Simulation summary

At the r2SCAN meta-GGA level, Mn6Ru2Pt (I4/mmm) shows a unit cell volume of 253.8 Å³, a number of atoms in the cell of 18 and a volume per atom of 14.10 Å³. At the r2SCAN+rVV10 level, Eu₃InP₃ (Pnma, No. 62) shows a unit cell volume of 707.3 Å³ and a number of formula units Z of 4. According to LAK, TiRh₃ (Pm3̄m, No. 221) has a volume of the conventional unit cell of 58.36 Å³ and a number of atoms in the cell of 4. According to SevenNet-0 (machine-learned potential), AcMnTeO₆ (P3̄1m, No. 162) (remark: not the ground state) has a cell volume (Z = 2) of 269.2 Å³. At the DFT (PBE) level, LiIrAl₂ (Fm3̄m, No. 225) shows a unit cell volume (Z = 4) of 220.5 Å³. According to r2SCAN+rVV10, ZnSiN2 (R3m) has a conventional cell volume (hexagonal axes, Z = 3) of 125.0 Å³. At the PBE+U level, Li₈NiO₅F (P6₃, No. 173) shows a volume of the conventional unit cell of 288.6 Å³, a number of atoms in the cell of 30 and a volume per atom of 9.620 Å³. At the vdW-DF-cx level, CsRbHg (R3m) shows a unit-cell volume (hexagonal axes, Z = 3) of 574.0 Å³ and a volume per atom of 63.78 Å³.